Simulation summary

r²SCAN+rVV10 gives monoclinic MnS4Ta (P2/m, monoclinic) a plasma frequency of 2.36 eV, a rms Fermi velocity of 3.82 ×10⁵ m/s, a resistivity times mean free path of 36.3 ×10⁻¹⁶ Ω m², a lowest plasma frequency of 1.16 eV, a highest plasma frequency of 3.22 eV and a resistivity times mean free path along best axis of 21.2 ×10⁻¹⁶ Ω m².
DFT-r2SCAN predicts that tetragonal In5NiPd4 (P4/mmm, tetragonal) has a plasma frequency of 7.24 eV, a rms Fermi velocity of 10.2 ×10⁵ m/s, a resistivity times mean free path of 9.67 ×10⁻¹⁶ Ω m², a lowest plasma frequency of 6.86 eV, a highest plasma frequency of 7.42 eV and a resistivity times mean free path along best axis of 9.13 ×10⁻¹⁶ Ω m².
DFT-r2SCAN gives cubic Fe4MnY (F-43m, cubic) a plasma frequency of 3.48 eV, a rms Fermi velocity of 2.35 ×10⁵ m/s, a resistivity times mean free path of 12.7 ×10⁻¹⁶ Ω m² and a spin polarisation of current of 26 %.
DFT-r2SCAN gives rhombohedral AuIrPt2 (R-3m, rhombohedral) a plasma frequency of 5.99 eV, a rms Fermi velocity of 4.69 ×10⁵ m/s, a resistivity times mean free path of 7.44 ×10⁻¹⁶ Ω m², a lowest plasma frequency of 4.78 eV, a highest plasma frequency of 6.51 eV and a resistivity times mean free path along best axis of 6.23 ×10⁻¹⁶ Ω m².
DFT-r2SCAN predicts that tetragonal Au2Ge2La (I4/mmm, tetragonal) has a plasma frequency of 4.91 eV, a rms Fermi velocity of 8.42 ×10⁵ m/s, a resistivity times mean free path of 17.5 ×10⁻¹⁶ Ω m², a lowest plasma frequency of 4.77 eV, a highest plasma frequency of 5.17 eV and a resistivity times mean free path along best axis of 15.3 ×10⁻¹⁶ Ω m².
DFT-r2SCAN gives Sc3NiIr (Pmmn) a plasma frequency of 3.20 eV, a rms Fermi velocity of 2.70 ×10⁵ m/s, a resistivity times mean free path of 14.1 ×10⁻¹⁶ Ω m², a lowest plasma frequency of 2.59 eV, a highest plasma frequency of 3.71 eV and a resistivity times mean free path along best axis of 11.6 ×10⁻¹⁶ Ω m².
DFT-r2SCAN predicts that rhombohedral Mo15Se19 (R-3c, rhombohedral) has a plasma frequency of 0.66 eV, a rms Fermi velocity of 0.99 ×10⁵ m/s, a resistivity times mean free path of 123 ×10⁻¹⁶ Ω m², a lowest plasma frequency of 0.51 eV, a highest plasma frequency of 0.73 eV and a resistivity times mean free path along best axis of 107 ×10⁻¹⁶ Ω m².
r²SCAN+rVV10 gives CsYPtTe3 (P21/m) a plasma frequency of 0.32 eV, a rms Fermi velocity of 2.01 ×10⁵ m/s, a lowest plasma frequency of 0.11 eV, a highest plasma frequency of 0.50 eV and a resistivity times mean free path along best axis of 493 ×10⁻¹⁶ Ω m².
DFT-r2SCAN gives Cu2AgSn (Fm-3m) a plasma frequency of 7.56 eV, a rms Fermi velocity of 12.6 ×10⁵ m/s and a resistivity times mean free path of 10.9 ×10⁻¹⁶ Ω m².
DFT-r2SCAN predicts that cubic Ba2LaO6Pd (Fm-3m, cubic) has a plasma frequency of 1.35 eV, a rms Fermi velocity of 1.42 ×10⁵ m/s, a resistivity times mean free path of 40.0 ×10⁻¹⁶ Ω m² and a spin polarisation of current of -100 %.
DFT-r2SCAN predicts that Ti6GaAs2 (P-62m) has a plasma frequency of 2.15 eV, a rms Fermi velocity of 2.92 ×10⁵ m/s, a resistivity times mean free path of 31.5 ×10⁻¹⁶ Ω m², a lowest plasma frequency of 1.53 eV, a highest plasma frequency of 3.03 eV and a resistivity times mean free path along best axis of 16.3 ×10⁻¹⁶ Ω m².
DFT-r2SCAN predicts that Ba3SbO6 (P21/c) has a plasma frequency of 0.60 eV, a rms Fermi velocity of 0.94 ×10⁵ m/s, a resistivity times mean free path of 146 ×10⁻¹⁶ Ω m², a lowest plasma frequency of 0.48 eV, a highest plasma frequency of 0.69 eV and a resistivity times mean free path along best axis of 131 ×10⁻¹⁶ Ω m².
DFT-r2SCAN predicts that HfNbPd (P4/nmm) has a plasma frequency of 4.27 eV, a rms Fermi velocity of 4.27 ×10⁵ m/s, a resistivity times mean free path of 12.4 ×10⁻¹⁶ Ω m², a lowest plasma frequency of 4.07 eV, a highest plasma frequency of 4.36 eV and a resistivity times mean free path along best axis of 11.5 ×10⁻¹⁶ Ω m².
r²SCAN+rVV10 gives rhombohedral Ce3MgRb3Se8 (R-3m, rhombohedral) a plasma frequency of 0.12 eV, a rms Fermi velocity of 0.12 ×10⁵ m/s, a resistivity times mean free path of 450 ×10⁻¹⁶ Ω m², a lowest plasma frequency of 0.01 eV, a highest plasma frequency of 0.15 eV and a resistivity times mean free path along best axis of 302 ×10⁻¹⁶ Ω m².
DFT-r2SCAN predicts that La3AuSn3 (C2/m) has a plasma frequency of 1.63 eV, a rms Fermi velocity of 2.70 ×10⁵ m/s, a resistivity times mean free path of 54.0 ×10⁻¹⁶ Ω m², a lowest plasma frequency of 1.32 eV, a highest plasma frequency of 1.92 eV and a resistivity times mean free path along best axis of 40.2 ×10⁻¹⁶ Ω m².
DFT-r2SCAN gives HfZr2Ru5Si2 (P4/mbm) a plasma frequency of 1.51 eV, a rms Fermi velocity of 2.86 ×10⁵ m/s, a resistivity times mean free path of 68.0 ×10⁻¹⁶ Ω m², a lowest plasma frequency of 1.22 eV, a highest plasma frequency of 1.96 eV and a resistivity times mean free path along best axis of 38.7 ×10⁻¹⁶ Ω m².